Simulation summary

Calculations on Ba4Cu2O7 [P2_1/c, No. 14] with r²SCAN yield a Cv (T = 50 K) of 68 J/(mol K), a Cv (T = 100 K) of 150 J/(mol K), a Cv (T = 200 K) of 239 J/(mol K), a Cv (T = 298 K) of 277 J/(mol K), a Cv (T = 600 K) of 311 J/(mol K) and a Cv (T = 1000 K) of 320 J/(mol K).
With first-order quasi-harmonic phonons in HSE06 (with r2SCAN's k-mesh correction), we obtain for ZrSnO4 [Cmmm] a coefficient of linear thermal expansion α_L at 300 K, averaged over directions (HSE06 hybrid functional) of 3.3 ppm/K, a HSE06 mean CLTE, 300 K to 1000 K of 4.5 ppm/K, an average Grüneisen parameter at 300 K (HSE06) of 0.80, a thermal pressure coefficient γ_V at 300 K calculated with HSE06 of 2.02 MPa/K, a B_Reuss at 300 K from HSE06 of 202.7 GPa and a heat capacity at constant pressure at 300 K by HSE06 of 114.0 J/(mol K).
With a learned potential, quasi-harmonic to first order, at constant pressure, without any electrons' part, on a structure that the potential relaxed and DFT didn't, we obtain for rock-salt scandium arsenide (ScAs) [Fm-3m, No. 225] a constant-pressure heat capacity at 300 K from a machine-learning potential of 46.8 J/(mol K).
With r2SCAN, quasi-harmonic to first order, at constant pressure, with the electrons' part, if any, we obtain for Hf7O16Sr2 [R-3, No. 148] a r2SCAN-calculated heat capacity Cp at 300 K of 490 J/(mol K).
With GGA-PBEsol, we obtain for palladium monosilicide (PdSi) [P4/nmm, No. 129] a standard entropy at 298.15 K of 58.16 J/(mol K).
With r²SCAN, we obtain for Ga3MnPt4Sr2 [P-4m2, No. 115] an E above hull of 9 meV atom⁻¹, a crystal binding energy relative to isolated atoms of 4.69 eV per atom, a D(E_F) of 0.46 per eV per atom, a γ_bare of 10.9 mJ/(mol K²), a density ρ of 10.31 g/cm^3 and a ΔH_f (incl. SOC) of -0.864 eV per atom.
Calculations on Y6NiSiGe [P-6] with PBEsol+DMFT yield a Sommerfeld coefficient γ of 27.450 mJ/(mol K²).
With r²SCAN, we obtain for Au2La6S [P2_1/c, No. 14] an E above hull of 55 meV atom⁻¹, a crystal binding energy relative to isolated atoms of 4.62 eV per atom, a D(E_F) of 0.94 per eV per atom, a γ_bare of 19.98 mJ/(mol K²), a density ρ of 7.16 g/cm^3 and a ΔH_f (incl. SOC) of -0.924 eV per atom.
Calculations on NiAs-type niobium monosulfide (NbS) with PBEsol+DMFT yield a Sommerfeld coefficient γ of 3.594 mJ/(mol K²).
With r2SCAN+rVV10, we obtain for MnSn3Te4 [Cmmm, No. 65] an E above hull of 37 meV atom⁻¹, a crystal binding energy relative to isolated atoms of 3.30 eV per atom, a D(E_F) of 0.005 per eV per atom, a γ_bare of 0.104 mJ/(mol K²), a density ρ of 6.41 g/cm^3 and a ΔH_f (incl. SOC) of -0.305 eV per atom.
With PBEsol+DMFT, we obtain for AuNiSbSn [P3m1, No. 156] a Sommerfeld coefficient γ of 4.316 mJ/(mol K²).
Calculations on Ir4MgTh [F-43m, No. 216] with r²SCAN yield an E above hull of 0.0 meV atom⁻¹, a crystal binding energy relative to isolated atoms of 6.65 eV per atom, a D(E_F) of 0.60 per eV per atom, a γ_bare of 8.46 mJ/(mol K²), a density ρ of 15.96 g/cm^3 and a ΔH_f (incl. SOC) of -0.645 eV per atom.
Calculations on Al5Cr [P6_322, No. 182] with r²SCAN yield a standard entropy at 298.15 K of 128.22 J/(mol K).
With PBEsol+DMFT, we obtain for Mo3S8V [P-6m2, No. 187] (+1.5% biaxial strain in the (0001) plane) a Sommerfeld coefficient γ of 12.82 mJ/(mol K²).
Calculations on Cr2Ir5V [Immm, No. 71] with r²SCAN yield an E above hull of 32 meV atom⁻¹, a crystal binding energy relative to isolated atoms of 6.28 eV per atom, a D(E_F) of 0.69 per eV per atom, a γ_bare of 13.04 mJ/(mol K²), a density ρ of 16.87 g/cm^3 and a ΔH_f (incl. SOC) of -0.371 eV per atom.
Calculations on platinum disulfide (PtS2) [Fd-3m, No. 227] with r²SCAN yield a vibrational entropy S_vib at T = 50 K of 6.9 J/(mol K), a vibrational entropy S_vib at T = 100 K of 20.7 J/(mol K), a vibrational entropy S_vib at T = 200 K of 51.3 J/(mol K), a vibrational entropy S_vib at T = 298 K of 75.9 J/(mol K), a vibrational entropy S_vib at T = 600 K of 124.5 J/(mol K) and a vibrational entropy S_vib at T = 1000 K of 161.7 J/(mol K). In experiments on PtS2 (P-3m1), the standard entropy is 74.68 J/(mol K) (298 K).
With r²SCAN, we obtain for Ag2Mg3Sr [P6/mmm, No. 191] an E above hull of 19 meV atom⁻¹, a crystal binding energy relative to isolated atoms of 2.30 eV per atom, a D(E_F) of 0.48 per eV per atom, a γ_bare of 6.84 mJ/(mol K²) and a density ρ of 4.30 g/cm^3.
With PBEsol+DMFT, we obtain for MoNbSe4 [Cmm2, No. 35] a Sommerfeld coefficient γ of 9.354 mJ/(mol K²).
With r²SCAN, we obtain for AsIn4PSb2 [P-42m, No. 111] a minimum optical phonon frequency ω_min at the Γ point (imaginary modes negative) of 46.85 1/cm, an average linear CTE at 300 K of 5.092 ppm/K, an average Grüneisen parameter at 300 K of 0.620, a C_p(300 K) of 190.56 J/(mol K) and a standard entropy at 298.15 K of 318.72 J/(mol K).
With PET-MAD corrected by r2SCAN, by thermodynamic integration, we obtain for CaN3Ti2 [Immm, No. 71] a heat of fusion by a potential corrected by DFT of 180.0 kJ/mol, a ΔV_fus/V (interatomic potential with DFT correction) of 16.6 % and a melting temperature T_m of 2539 K.
With r²SCAN, we obtain for Rh3S4V [P-43m, No. 215] a Cv (T = 50 K) of 47.2 J/(mol K), a Cv (T = 100 K) of 92.0 J/(mol K), a Cv (T = 200 K) of 152.0 J/(mol K), a Cv (T = 298 K) of 174.4 J/(mol K), a Cv (T = 600 K) of 192.8 J/(mol K) and a Cv (T = 1000 K) of 196.8 J/(mol K).
With r2SCAN+rVV10, we obtain for Br5Hg2Nb [I4mm, No. 107] an E above hull of 118 meV atom⁻¹, a crystal binding energy relative to isolated atoms of 2.64 eV per atom, a D(E_F) of 0.22 per eV per atom, a γ_bare of 4.08 mJ/(mol K²), a density ρ of 5.78 g/cm^3 and a ΔH_f (incl. SOC) of -0.665 eV per atom.
With r²SCAN, we obtain for Sc3CSb [Pm-3m] an E above hull of 0.0 meV atom⁻¹, a crystal binding energy relative to isolated atoms of 5.34 eV per atom, a D(E_F) of 0.59 per eV per atom, a γ_bare of 6.90 mJ/(mol K²), a density ρ of 4.85 g/cm^3 and a ΔH_f (incl. SOC) of -0.894 eV per atom.
Calculations on Al2HfSc [P4/mmm, No. 123] with r²SCAN yield an E above hull of 86 meV atom⁻¹, a crystal binding energy relative to isolated atoms of 4.78 eV per atom, a D(E_F) of 0.51 per eV per atom, a γ_bare of 4.84 mJ/(mol K²), a density ρ of 6.07 g/cm^3 and a ΔH_f (incl. SOC) of -0.389 eV per atom.
With r²SCAN, we obtain for SbSc5Se4 [Immm, No. 71] an E above hull of 44 meV atom⁻¹, a crystal binding energy relative to isolated atoms of 4.93 eV per atom, a D(E_F) of 0.57 per eV per atom, a γ_bare of 13.3 mJ/(mol K²), a density ρ of 5.14 g/cm^3 and a ΔH_f (incl. SOC) of -1.654 eV per atom.
Calculations on AuRuVZn [F-43m, No. 216] with PBEsol+DMFT yield a Sommerfeld coefficient γ of 24.368 mJ/(mol K²).
Calculations on MoFe2ZnN [P4/mmm] with r²SCAN yield an E above hull of 137 meV atom⁻¹, a crystal binding energy relative to isolated atoms of 4.34 eV per atom, a D(E_F) of 0.53 per eV per atom, a γ_bare of 6.20 mJ/(mol K²) and a density ρ of 8.00 g/cm^3.
With PBEsol+DMFT, we obtain for Ni12AlP3 [P4/mmm] a Sommerfeld coefficient γ of 26.48 mJ/(mol K²).
With r²SCAN, we obtain for Co4Ga2LaY2 [C2/m, No. 12] an E above hull of 88 meV atom⁻¹, a crystal binding energy relative to isolated atoms of 4.38 eV per atom, a D(E_F) of 0.59 per eV per atom, a γ_bare of 12.60 mJ/(mol K²) and a density ρ of 6.78 g/cm^3.
Calculations on melt-quenched amorphous SiBON (29.8 at.% Si, 7.9 at.% B, 44.3 at.% O and 18.1 at.% N) with r2SCAN+rVV10 (remark: a learned potential made the glass) yield a phonon entropy S_ph (T = 300 K) of 1.47 k_B per atom and a zero-point energy (ZPE) of 112 meV atom⁻¹.
Calculations on melt-quenched amorphous tantalum zirconium titanium oxide (Ta0.64Zr0.2Ti0.16O2.32) with r2SCAN+rVV10 (remark: a learned potential made the glass) yield a phonon entropy S_ph (T = 300 K) of 2.35 k_B per atom and a zero-point energy (ZPE) of 71.9 meV atom⁻¹.
With r2SCAN+rVV10, we obtain for K2S6Sc2Sn [C2/m, No. 12] a vibrational entropy S_vib at T = 50 K of 29 J/(mol K), a vibrational entropy S_vib at T = 100 K of 99 J/(mol K), a vibrational entropy S_vib at T = 200 K of 232 J/(mol K), a vibrational entropy S_vib at T = 298 K of 328 J/(mol K), a vibrational entropy S_vib at T = 600 K of 512 J/(mol K) and a vibrational entropy S_vib at T = 1000 K of 649 J/(mol K).